Calculated properties

According to r²SCAN, Sr$_{6}$Au$_{3}$P (P2$_{1}$/c) has a mean Bader basin volume (Sr) of 24.5 Å³, a mean Bader basin volume (Au) of 54.5 Å³ and a mean Bader basin volume (P) of 44.0 Å³.

At the r2SCAN+rVV10 level, Y$_{6}$AsTe$_{2}$Se$_{3}$ (C2/m) shows a mean Bader basin volume (Y) of 16.5 Å³, a mean Bader basin volume (As) of 33.7 Å³, a mean Bader basin volume (Te) of 39.3 Å³ and a mean Bader basin volume (Se) of 31.9 Å³.